DFT results

HSE06 hybrid DFT gives amorphous MgAl2O4 (remark: a learned potential made the glass) a calculated band gap including tail states of 5.17 eV.
HSE06 hybrid DFT gives melt-quenched amorphous SiAlOxNy (Si:Al = 91:9, O:N = 64:36) (remark: a learned potential made the glass) a calculated band gap including tail states of 4.492 eV.